Calculated properties

## V2AlN (P63/mmc)
PET-OMat-S (machine-learned potential) results
unit cell volume: 94.44 Å³
number of formula units Z: 2
volume per atom: 11.80 Å³

## tetragonal ordered MgGa$_2$Sn$_{0.75}$Si$_{0.25}$N$_4$ (I$\bar{4}$m2)
r2SCANh results
unit cell volume: 771.8 Å³
number of atoms in the cell: 64